Computed values

* ordered Hf<sub>0.875</sub>Ti<sub>0.125</sub>O<sub>2</sub> in P1: r2SCAN lattice vibrational entropy at 50 K 3.6 J/(mol K), lattice vibrational entropy at 100 K 13.5 J/(mol K), lattice vibrational entropy at 200 K 36.0 J/(mol K), lattice vibrational entropy at 298 K 56.1 J/(mol K), lattice vibrational entropy at 600 K 100.5 J/(mol K), lattice vibrational entropy at 1000 K 136.8 J/(mol K)
* Sn<sub>2</sub>Se<sub>3</sub> in Cc: r2SCAN+rVV10 lattice vibrational entropy at 50 K 48.0 J/(mol K), lattice vibrational entropy at 100 K 102.5 J/(mol K), lattice vibrational entropy at 200 K 176.5 J/(mol K), lattice vibrational entropy at 298 K 224.0 J/(mol K), lattice vibrational entropy at 600 K 309.5 J/(mol K), lattice vibrational entropy at 1000 K 372.5 J/(mol K)
* C<sub>6</sub>H<sub>2</sub>NF<sub>5</sub> in Cc: r2SCAN+rVV10 lattice vibrational entropy at 50 K 28 J/(mol K), lattice vibrational entropy at 100 K 67 J/(mol K), lattice vibrational entropy at 200 K 143 J/(mol K), lattice vibrational entropy at 298 K 207 J/(mol K), lattice vibrational entropy at 600 K 361 J/(mol K), lattice vibrational entropy at 1000 K 504 J/(mol K)
* BaAuGa in P213: r2SCAN lattice vibrational entropy at 50 K 29.7 J/(mol K), lattice vibrational entropy at 100 K 66.6 J/(mol K), lattice vibrational entropy at 200 K 113.1 J/(mol K), lattice vibrational entropy at 298 K 141.9 J/(mol K), lattice vibrational entropy at 600 K 193.5 J/(mol K), lattice vibrational entropy at 1000 K 231.6 J/(mol K)
* BaTaNbS<sub>6</sub> in P3: r2SCAN+rVV10 lattice vibrational entropy at 50 K 50.4 J/(mol K), lattice vibrational entropy at 100 K 116.1 J/(mol K), lattice vibrational entropy at 200 K 224.1 J/(mol K), lattice vibrational entropy at 298 K 301.5 J/(mol K), lattice vibrational entropy at 600 K 450.0 J/(mol K), lattice vibrational entropy at 1000 K 562.5 J/(mol K)
* LiOsF<sub>6</sub> in R-3: r2SCAN lattice vibrational entropy at 50 K 20.0 J/(mol K), lattice vibrational entropy at 100 K 58.4 J/(mol K), lattice vibrational entropy at 200 K 132.0 J/(mol K), lattice vibrational entropy at 298 K 191.2 J/(mol K), lattice vibrational entropy at 600 K 313.6 J/(mol K), lattice vibrational entropy at 1000 K 412.0 J/(mol K)
* PtGeO<sub>4</sub> in C2/m: r2SCAN+rVV10 lattice vibrational entropy at 50 K 6.0 J/(mol K), lattice vibrational entropy at 100 K 20.4 J/(mol K), lattice vibrational entropy at 200 K 55.2 J/(mol K), lattice vibrational entropy at 298 K 90.6 J/(mol K), lattice vibrational entropy at 600 K 175.8 J/(mol K), lattice vibrational entropy at 1000 K 247.2 J/(mol K)
* SrZnMnF6 in P312: r2SCAN+U lattice vibrational entropy at 50 K 24.3 J/(mol K), lattice vibrational entropy at 100 K 76.5 J/(mol K), lattice vibrational entropy at 200 K 175.5 J/(mol K), lattice vibrational entropy at 298 K 250.2 J/(mol K), lattice vibrational entropy at 600 K 396.9 J/(mol K), lattice vibrational entropy at 1000 K 509.4 J/(mol K)
* ZrTiAs in I4/mmm: r2SCAN lattice vibrational entropy at 50 K 4.2 J/(mol K), lattice vibrational entropy at 100 K 21.6 J/(mol K), lattice vibrational entropy at 200 K 57.9 J/(mol K), lattice vibrational entropy at 298 K 84.0 J/(mol K), lattice vibrational entropy at 600 K 134.1 J/(mol K), lattice vibrational entropy at 1000 K 171.9 J/(mol K)
* CsGaH<sub>4</sub> in Pnma: r2SCAN lattice vibrational entropy at 50 K 34.2 J/(mol K), lattice vibrational entropy at 100 K 66.6 J/(mol K), lattice vibrational entropy at 200 K 109.8 J/(mol K), lattice vibrational entropy at 298 K 141.0 J/(mol K), lattice vibrational entropy at 600 K 210.6 J/(mol K), lattice vibrational entropy at 1000 K 273.6 J/(mol K)
* Sr2Mn(BO3)2 in C2/m: r2SCAN+U lattice vibrational entropy at 50 K 13 J/(mol K), lattice vibrational entropy at 100 K 56 J/(mol K), lattice vibrational entropy at 200 K 143 J/(mol K), lattice vibrational entropy at 298 K 212 J/(mol K), lattice vibrational entropy at 600 K 363 J/(mol K), lattice vibrational entropy at 1000 K 492 J/(mol K)
* EuPSe<sub>3</sub> in P2<sub>1</sub>/c: r2SCAN+rVV10 lattice vibrational entropy at 50 K 31.0 J/(mol K), lattice vibrational entropy at 100 K 78.0 J/(mol K), lattice vibrational entropy at 200 K 144.0 J/(mol K), lattice vibrational entropy at 298 K 188.5 J/(mol K), lattice vibrational entropy at 600 K 271.5 J/(mol K), lattice vibrational entropy at 1000 K 334.5 J/(mol K)
* eldfellite-type NaV(SO<sub>4</sub>)<sub>2</sub>: r2SCAN+U lattice vibrational entropy at 50 K 17 J/(mol K), lattice vibrational entropy at 100 K 59 J/(mol K), lattice vibrational entropy at 200 K 142 J/(mol K), lattice vibrational entropy at 298 K 211 J/(mol K), lattice vibrational entropy at 600 K 371 J/(mol K), lattice vibrational entropy at 1000 K 509 J/(mol K)
* HfVBr<sub>6</sub> in P-31m: r2SCAN+U+rVV10 lattice vibrational entropy at 50 K 63.2 J/(mol K), lattice vibrational entropy at 100 K 145.6 J/(mol K), lattice vibrational entropy at 200 K 262.4 J/(mol K), lattice vibrational entropy at 298 K 337.6 J/(mol K), lattice vibrational entropy at 600 K 473.6 J/(mol K), lattice vibrational entropy at 1000 K 575.2 J/(mol K)
* YBiFe<sub>2</sub>O<sub>6</sub> in R3: r2SCAN+U lattice vibrational entropy at 50 K 16 J/(mol K), lattice vibrational entropy at 100 K 55 J/(mol K), lattice vibrational entropy at 200 K 142 J/(mol K), lattice vibrational entropy at 298 K 216 J/(mol K), lattice vibrational entropy at 600 K 371 J/(mol K), lattice vibrational entropy at 1000 K 494 J/(mol K)
* half-Heusler TiPtSn: r2SCAN lattice vibrational entropy at 50 K 9.3 J/(mol K), lattice vibrational entropy at 100 K 32.4 J/(mol K), lattice vibrational entropy at 200 K 72.0 J/(mol K), lattice vibrational entropy at 298 K 99.3 J/(mol K), lattice vibrational entropy at 600 K 149.7 J/(mol K), lattice vibrational entropy at 1000 K 187.5 J/(mol K)
* Rb<sub>4</sub>Ca<sub>3</sub>H<sub>10</sub> in I4/mmm: r2SCAN lattice vibrational entropy at 50 K 61 J/(mol K), lattice vibrational entropy at 100 K 148 J/(mol K), lattice vibrational entropy at 200 K 280 J/(mol K), lattice vibrational entropy at 298 K 384 J/(mol K), lattice vibrational entropy at 600 K 615 J/(mol K), lattice vibrational entropy at 1000 K 813 J/(mol K)
* MnBr2 in P-3m1: r2SCAN+U+rVV10 lattice vibrational entropy at 50 K 18.6 J/(mol K), lattice vibrational entropy at 100 K 50.4 J/(mol K), lattice vibrational entropy at 200 K 95.1 J/(mol K), lattice vibrational entropy at 298 K 123.6 J/(mol K), lattice vibrational entropy at 600 K 174.9 J/(mol K), lattice vibrational entropy at 1000 K 213.0 J/(mol K) [experimental value: standard entropy 138.1 J/(mol K) (hexagonal, 298 K)]
* USi<sub>3</sub> in Pm-3m: r2SCAN lattice vibrational entropy at 50 K 7.6 J/(mol K), lattice vibrational entropy at 100 K 30.4 J/(mol K), lattice vibrational entropy at 200 K 76.0 J/(mol K), lattice vibrational entropy at 298 K 110.0 J/(mol K), lattice vibrational entropy at 600 K 176.0 J/(mol K), lattice vibrational entropy at 1000 K 226.0 J/(mol K) [experimental value: standard entropy 106.3 J/(mol K) (cubic, 298 K)]
* CuMg<sub>2</sub>(AsO<sub>4</sub>)<sub>2</sub> in P-1: r2SCAN lattice vibrational entropy at 50 K 13 J/(mol K), lattice vibrational entropy at 100 K 52 J/(mol K), lattice vibrational entropy at 200 K 146 J/(mol K), lattice vibrational entropy at 298 K 228 J/(mol K), lattice vibrational entropy at 600 K 413 J/(mol K), lattice vibrational entropy at 1000 K 568 J/(mol K)
* Pt3Si in Pnma: r2SCAN lattice vibrational entropy at 50 K 24.4 J/(mol K), lattice vibrational entropy at 100 K 62.8 J/(mol K), lattice vibrational entropy at 200 K 116.8 J/(mol K), lattice vibrational entropy at 298 K 153.2 J/(mol K), lattice vibrational entropy at 600 K 220.4 J/(mol K), lattice vibrational entropy at 1000 K 270.8 J/(mol K)
* Mg<sub>2</sub>CoF<sub>6</sub> in R3: r2SCAN+U lattice vibrational entropy at 50 K 9.0 J/(mol K), lattice vibrational entropy at 100 K 39.6 J/(mol K), lattice vibrational entropy at 200 K 117.9 J/(mol K), lattice vibrational entropy at 298 K 185.4 J/(mol K), lattice vibrational entropy at 600 K 326.7 J/(mol K), lattice vibrational entropy at 1000 K 437.4 J/(mol K)
* Sr6N2Te3 in R-3c: r2SCAN+rVV10 lattice vibrational entropy at 50 K 62 J/(mol K), lattice vibrational entropy at 100 K 169 J/(mol K), lattice vibrational entropy at 200 K 322 J/(mol K), lattice vibrational entropy at 298 K 422 J/(mol K), lattice vibrational entropy at 600 K 608 J/(mol K), lattice vibrational entropy at 1000 K 747 J/(mol K)
* Sr3MgPdO6 in R-3c: r2SCAN lattice vibrational entropy at 50 K 12 J/(mol K), lattice vibrational entropy at 100 K 56 J/(mol K), lattice vibrational entropy at 200 K 155 J/(mol K), lattice vibrational entropy at 298 K 236 J/(mol K), lattice vibrational entropy at 600 K 408 J/(mol K), lattice vibrational entropy at 1000 K 543 J/(mol K)
* CuScS<sub>2</sub> in Pnma: r2SCAN lattice vibrational entropy at 50 K 10.8 J/(mol K), lattice vibrational entropy at 100 K 36.4 J/(mol K), lattice vibrational entropy at 200 K 84.0 J/(mol K), lattice vibrational entropy at 298 K 118.4 J/(mol K), lattice vibrational entropy at 600 K 184.8 J/(mol K), lattice vibrational entropy at 1000 K 235.2 J/(mol K)
* CsCd(NO<sub>2</sub>)<sub>3</sub> in R3: r2SCAN lattice vibrational entropy at 50 K 41 J/(mol K), lattice vibrational entropy at 100 K 113 J/(mol K), lattice vibrational entropy at 200 K 222 J/(mol K), lattice vibrational entropy at 298 K 297 J/(mol K), lattice vibrational entropy at 600 K 449 J/(mol K), lattice vibrational entropy at 1000 K 575 J/(mol K)
* Ca<sub>2</sub>Al<sub>2</sub>O<sub>5</sub> in Fmmm: r2SCAN lattice vibrational entropy at 50 K 4.5 J/(mol K), lattice vibrational entropy at 100 K 26.1 J/(mol K), lattice vibrational entropy at 200 K 85.5 J/(mol K), lattice vibrational entropy at 298 K 143.1 J/(mol K), lattice vibrational entropy at 600 K 273.6 J/(mol K), lattice vibrational entropy at 1000 K 381.6 J/(mol K)
* BiScTe<sub>3</sub> in R3m: r2SCAN+rVV10 lattice vibrational entropy at 50 K 42.0 J/(mol K), lattice vibrational entropy at 100 K 100.5 J/(mol K), lattice vibrational entropy at 200 K 177.0 J/(mol K), lattice vibrational entropy at 298 K 224.5 J/(mol K), lattice vibrational entropy at 600 K 310.5 J/(mol K), lattice vibrational entropy at 1000 K 374.0 J/(mol K)
* CuInSiSe<sub>4</sub> in I-4: r2SCAN+rVV10 lattice vibrational entropy at 50 K 37.8 J/(mol K), lattice vibrational entropy at 100 K 97.3 J/(mol K), lattice vibrational entropy at 200 K 189.0 J/(mol K), lattice vibrational entropy at 298 K 251.3 J/(mol K), lattice vibrational entropy at 600 K 368.2 J/(mol K), lattice vibrational entropy at 1000 K 456.4 J/(mol K)
* BaTbAgS<sub>3</sub> in C2/m: r2SCAN+rVV10 lattice vibrational entropy at 50 K 38.4 J/(mol K), lattice vibrational entropy at 100 K 91.8 J/(mol K), lattice vibrational entropy at 200 K 174.0 J/(mol K), lattice vibrational entropy at 298 K 228.6 J/(mol K), lattice vibrational entropy at 600 K 330.6 J/(mol K), lattice vibrational entropy at 1000 K 406.2 J/(mol K)
* Y<sub>2</sub>Co<sub>3</sub>Al<sub>9</sub> in Cmcm: r2SCAN lattice vibrational entropy at 50 K 13 J/(mol K), lattice vibrational entropy at 100 K 71 J/(mol K), lattice vibrational entropy at 200 K 217 J/(mol K), lattice vibrational entropy at 298 K 332 J/(mol K), lattice vibrational entropy at 600 K 560 J/(mol K), lattice vibrational entropy at 1000 K 734 J/(mol K)
* NaBa4CuO4(CO3)2 in I-42m: r2SCAN lattice vibrational entropy at 50 K 47 J/(mol K), lattice vibrational entropy at 100 K 146 J/(mol K), lattice vibrational entropy at 200 K 313 J/(mol K), lattice vibrational entropy at 298 K 436 J/(mol K), lattice vibrational entropy at 600 K 695 J/(mol K), lattice vibrational entropy at 1000 K 905 J/(mol K)